{"formula": "CaAl12Si4O27", "sg": "No. 147", "xc": "DFT (r2SCAN)", "C15 [GPa]": 0.3}
{"formula": "LaIrSn2", "sg": "No. 63", "xc": "DFT (r2SCAN)", "C44 [GPa]": 25.7, "C55 [GPa]": 80.7, "C66 [GPa]": 29.1}
{"formula": "Ba3Pt2Au4", "sg": "No. 12", "xc": "DFT (r2SCAN)", "C11 [GPa]": 82.1, "C12 [GPa]": 57.0, "C13 [GPa]": 39.0, "C22 [GPa]": 107, "C23 [GPa]": 58.4, "C33 [GPa]": 86.3}
{"formula": "MoNi2B4", "sg": "Immm", "xc": "DFT (r2SCAN)", "C44 [GPa]": 98.0, "C55 [GPa]": 67.7, "C66 [GPa]": 166}